First-principles data

[r²SCAN+U] rhombohedral CuNi2IrO6 [#146], T/K = 300: 3rd-order/2nd-order force ratio in percent for thermal displacements with classical statistics = 16, 100 × τ_4ph⁻¹/τ_total⁻¹ for heat-carrying modes = 5, tunnelling contribution as a percentage of thermal conductivity = 2
[HSEsol] orthorhombic BaSrCdAs2 [#36]: theoretical bandgap energy = 1.21 eV
[r2SCAN] Na2S2O6·2H2O [Pnma]: root-mean-square displacement of sulfur atoms along a at 298 K = 0.111 Å, √⟨u_b²⟩ of S at 298 K = 0.116 Å, √⟨u_c²⟩ of S at 298 K = 0.107 Å, root-mean-square displacement of oxygen atoms along a at 298 K = 0.152 Å, √⟨u_b²⟩ of O at 298 K = 0.148 Å, √⟨u_c²⟩ of O at 298 K = 0.136 Å
[r²SCAN+D3(BJ)] orthorhombic LaCuO3(100) [#57], 8.0 Å thick film: theoretical bandgap energy = 0.92 eV
[r²SCAN+U+rVV10] rhombohedral Rb3CrCl6 [#167], T/K = 300: cutoff frequency for 50% of the phonon heat transport in 100 nm grains = 28 1/cm, cutoff frequency for 90% of the phonon heat transport in 100 nm grains = 81 1/cm
[r2SCAN] AgAl6 [R-3]: ωp = 8.77 eV, Fermi velocity vF (rms) = 11.8 ×10⁵ m/s, product of resistivity and mean free path = 8.11 ×10⁻¹⁶ Ω m², min. plasma freq. = 8.71 eV, largest principal plasma frequency = 8.88 eV, ρ0λ along the best axis = 7.85 ×10⁻¹⁶ Ω m²
[HSE06] wurtzite gallium nitride, Ga-site Ca paired with Ga-site Sn: defect magnetic moment μ in the q = +1 state = 1 μB, defect magnetic moment μ in the q = 0 state = 0 μB
[r2SCAN] Cu2WO5 [C2/m]: volume = 13.4 Å³ per atom
[HSE06] diamond (carbon), substitutional Ge dopant paired with a substitutional Sn dopant (remark: Ge_C–Sn_C(0) may not be converged): pair binding energy for (Ge_{C}-Sn_{C})⁰ formed from Ge_{C}⁰ + Sn_{C}⁰ (> 0 is attractive) = -3.52 eV
[r2SCAN] orthorhombic Sc5Ge2Se2 [#64]: E_f = -1.28 eV per atom
[HSE06] orthorhombic Ba2InSbTe5 [#62]: theoretical bandgap energy = 1.68 eV
[r²SCAN+U] orthorhombic BaTi4O6 [#25]: E_f = -2.93 eV per atom
[PBEsol] monoclinic TiRu2IrCo4 [#12]: unit cell dimension a = 8.836 Å, cell parameter along the b axis = 5.139 Å, cell length c = 5.110 Å
[r²SCAN+rVV10 shifted to the HSE06 gap] RbH2SeI [Pmma]: refractive index along the a axis at 589 nm = 1.68, index of refraction for b-polarized light (589 nm) = 1.84, refractive index along the c axis at 589 nm = 1.85
[r²SCAN+rVV10] tetragonal Cs2ReBr2Cl4 [#139]: ΔE_hull = 2 meV per atom, energy of cohesion = 3.54 eV per atom, ρ = 4.53 g cm⁻³, SOC-corrected formation energy = -1.560 eV per atom
[HSE06] NaSr2IrO6 [P21/c]: theoretical bandgap energy = 1.21 eV
[r2SCAN] monoclinic La3Ge2Si2 [#12]: bulk modulus K = 71 GPa
[r²SCAN with HSE06 band edges] scheelite-type strontium chromate, O-site vacancy, in the growth limit that most favours this defect (remark: further charges may be stable): defect formation energy at the valence band maximum (q = +2) = -3.76 eV, defect formation energy at the valence band maximum (q = +1) = -1.55 eV
[r²SCAN and HSE06] orthorhombic manganese germanium nitride (remark: signs depend on the cell's orientation): d15 coefficient = -4.6 pC/N, d24 coefficient = -2.2 pC/N, d31 coefficient = -1.5 pC/N, d32 coefficient = -2.6 pC/N, d33 coefficient = 3.4 pC/N
[PBEsol] trigonal Ba3Mg2Cu2P4 [#164], fixed Ba3Mg2Cu2As4 cell: minimum optical phonon frequency ω_min at the Γ point (imaginary modes negative) = 47.13 1/cm
[r²SCAN+rVV10] tetragonal In2BiSb [#122]: G = 19 GPa, E = 51 GPa
[r2SCAN] triclinic Hf3ZrO8 [#1]: temperature coefficient of the conduction band edge at 300 K (fixed lattice) = -0.28 meV/K, conduction band edge shift due to zero-point motion in a fixed cell = -253 meV, CB edge energy shift ΔEc at 300 K excluding lattice expansion = -293 meV
[HSE06+D3(BJ)] triclinic C6H10Cl4N4Ni [#2]: theoretical minimum direct energy gap = 3.769 eV
[r2SCAN] ZrRu2O6 [P21/c]: ρ = 6.35 g cm⁻³, signed distance to the hull of all other phases (positive above) = 84 meV per atom, energy of cohesion = 5.88 eV per atom, density of states at the Fermi level = 0.21 per eV per atom
[BLYP] cubic MnFeNiGa [#216]: theoretical bandgap energy = 0.00 eV
[r2SCAN] trigonal Ti6O [#163], T/K = 300: 3rd-order/2nd-order force ratio in percent for thermal displacements with classical statistics = 14, 100 × τ_4ph⁻¹/τ_total⁻¹ for heat-carrying modes = 2, tunnelling contribution as a percentage of thermal conductivity = 3
[r2SCAN] orthorhombic MoGeSi [#62]: bulk modulus K = 188 GPa
[r2SCAN] tetragonal Zr4FePt [#124]: average QTAIM atomic volume of Zr = 18.4 Å³, average QTAIM atomic volume of Fe = 20.5 Å³, average QTAIM atomic volume of Pt = 24.4 Å³
[HSE06] diamond-cubic Ge [Fd-3m], Sb on Ge's site next to Sn on Ge's site: defect magnetic moment μ in the q = +1 state = 0 μB
[PET-OMAD-S (machine-learned potential)] Mg2CdZnTe4 [Pmm2]: minimum optical phonon frequency ω_min at the Γ point (imaginary modes negative) = 33.38 1/cm
[r²SCAN+rVV10 with HSE06 band edges] orthorhombic Ga5As3Se3 [#25], H at an interstitial site, in the growth limit that most favours this defect: formation energy with the Fermi level at midgap = 0.96 eV
[r²SCAN+rVV10] I-42d AgAlS2(110) on P-3m1 CaZn2As2(10-11): work of separation per unit area = 0.60 J m⁻², shortest nearest-neighbour distance across the interface = 2.35 Å, interface dipole (ID) = 1.15 eV